Computed values

According to r2SCAN+D3(BJ)-ATM, Te3O4 (space group Pmmm) has a unit cell volume (14 atoms) of 302.1 Å³. At the r2SCAN meta-GGA level, Mg$_{2}$CdY$_{3}$Cu$_{3}$ (space group #38) shows a unit cell volume (Z = 2) of 378.9 Å³. According to r2SCAN meta-GGA, NaCl-type GdTe has a unit cell volume (Z = 4) of 241.3 Å³ and a volume per atom of 30.16 Å³. According to r2SCAN meta-GGA, MoAlF$_{6}$ (space group #225) has a unit cell volume of 455.9 Å³ and a number of formula units Z of 4. At the GGA-PBEsol level, CsHg$_{2}$AlTe$_{4}$ (space group #23) shows a unit cell volume (Z = 2) of 597.6 Å³. According to GGA-PBE, V$_{12}$S$_{7}$ (space group #174) has a unit cell volume (19 atoms) of 237.9 Å³. According to GGA-PBEsol, AlBNAs (space group #160) has a unit cell volume (hexagonal axes, 12 atoms) of 148.2 Å³ and a volume per atom of 12.35 Å³. At the GGA-PBEsol level, BaSrMn4O8 (space group P-31m) shows a unit cell volume of 205.0 Å³ and a number of formula units Z of 1. According to HSE06 hybrid DFT, NiSi (space group #12) has a unit cell volume of 188.8 Å³, a number of atoms in the cell of 16 and a volume per atom of 11.80 Å³. According to r2SCAN+rVV10, CaMgGeCl$_{6}$ (space group #102) has a unit cell volume of 451.6 Å³, a number of formula units Z of 2 and a volume per atom of 25.09 Å³. At the MACE-MPA-0 (machine-learned potential) level, Cs2AuInCl6 (space group Pmn21) shows a unit cell volume of 669.4 Å³ and a number of atoms in the cell of 20. According to r2SCAN meta-GGA, CaAuAl (space group P-62m) has a unit cell volume of 191.7 Å³, a number of formula units Z of 3 and a volume per atom of 21.30 Å³. According to MACE-MPA-0 (machine-learned potential), TaV$_{2}$Ge$_{6}$ (space group #21) has a unit cell volume (Z = 2) of 275.3 Å³. At the r2SCAN+U level, CsCuMo$_{3}$O$_{10}$ (space group #33) shows a unit cell volume (Z = 4) of 1150 Å³ and a volume per atom of 19.17 Å³. At the r2SCAN+U+rVV10 level, Rb$_{2}$MnI$_{2}$Cl$_{4}$ (space group #139) shows a unit cell volume (18 atoms) of 553.0 Å³. At the GGA-PBEsol level, Cu2HgGeSe2Te2 (space group Fmm2) shows a unit cell volume (32 atoms) of 810.2 Å³. At the r2SCAN+rVV10 level, C$_{12}$H$_{12}$CoN$_{10}$O$_{2}$S$_{2}$ (space group #14) shows a unit cell volume of 846.3 Å³ and a number of formula units Z of 2. According to r2SCAN meta-GGA, MnCoB$_{3}$ (space group #63) has a unit cell volume (Z = 4) of 154.0 Å³ and a volume per atom of 7.700 Å³. According to GGA-PBEsol, BaPd2 (space group P6/mmm) has a unit cell volume of 74.84 Å³, a number of formula units Z of 1 and a volume per atom of 24.95 Å³. At the r2SCAN+rVV10 level, AgZnInSe3 (space group Cm) shows a unit cell volume of 309.1 Å³ and a number of formula units Z of 2. According to MACE-MPA-0 (machine-learned potential), BeSO$_{4}$ (space group #82) has a unit cell volume of 148.5 Å³ and a number of formula units Z of 2. According to r2SCAN+rVV10, C12H9Cl5FeN3P3 (space group P21/m) has a unit cell volume of 922.7 Å³ and a number of atoms in the cell of 66. According to r2SCAN meta-GGA, ZnInNO (space group #26) has a unit cell volume (8 atoms) of 111.1 Å³ and a volume per atom of 13.89 Å³. At the GGA-PBEsol level, CuO (space group #131) shows a unit cell volume of 42.65 Å³, a number of formula units Z of 2 and a volume per atom of 10.66 Å³.